{"formula": "Mn2CoSn", "sg": "F-43m", "xc": "DFT (LDA)", "cell volume V (Z = 4) [Å³]": 199.4}
{"formula": "YRe2SiC", "sg": "Cmcm", "xc": "DFT-r2SCAN", "volume of the unit cell [Å³]": 310.0, "number of atoms in the cell": 20}
{"formula": "Zn2MnAlO4(OH)6", "sg": "P31m", "xc": "DFT-r2SCAN", "unit-cell volume [Å³]": 225.2, "number of formula units Z": 1}
{"formula": "TiTa2WN4", "sg": "P3m1", "xc": "SCAN+rVV10", "unit cell volume (Z = 1) [Å³]": 82.12, "volume per atom [Å³]": 10.26}
{"formula": "K3Ca2BiO6", "sg": "C2/m", "xc": "DFT-r2SCAN", "conventional cell volume (24 atoms) [Å³]": 377.8}
{"formula": "Ruddlesden-Popper Sr2MoO4", "xc": "DFT-PBEsol", "cell volume [Å³]": 192.0, "number of formula units Z": 2}
{"formula": "Ge3Si2C3", "sg": "Fmm2", "xc": "DFT-HSE06", "unit cell volume [Å³]": 425.6, "number of formula units Z": 4, "volume per atom [Å³]": 13.30}
{"formula": "In4WO5", "sg": "P-1", "xc": "DFT-r2SCAN", "volume of the unit cell [Å³]": 363.2, "number of atoms in the cell": 20, "volume per atom [Å³]": 18.16}
{"formula": "Hf3As4", "sg": "I-43d", "xc": "r2SCAN+SOC", "conventional cell volume (28 atoms) [Å³]": 532.5}
{"formula": "beta-ZrSi", "sg": "Cmcm", "xc": "DFT (LDA)", "volume of the unit cell [Å³]": 135.7, "number of atoms in the cell": 8}
{"formula": "Ge2SeS", "sg": "P21/m", "xc": "rev-vdW-DF2", "unit-cell volume [Å³]": 178.2, "number of formula units Z": 2}
{"formula": "chalcopyrite MgSiP2", "sg": "I-42d", "xc": "DFT-PBEsol", "unit cell volume [Å³]": 331.4, "number of atoms in the cell": 16}
{"formula": "Ba2LaHfO6", "sg": "C2/m", "xc": "DFT-HSE06", "unit cell volume (Z = 2) [Å³]": 333.5}
{"formula": "CuFe7C2", "sg": "P4/mmm", "xc": "DFT (LDA)", "unit cell volume [Å³]": 99.40, "number of formula units Z": 1}
{"formula": "NaMo4O6", "sg": "P4/mbm", "xc": "DFT-r2SCAN", "cell volume V [Å³]": 259.6, "number of atoms in the cell": 22}
{"formula": "LaTiAl2O6", "sg": "Imm2", "xc": "DFT-r2SCAN", "cell volume [Å³]": 203.8, "number of formula units Z": 2}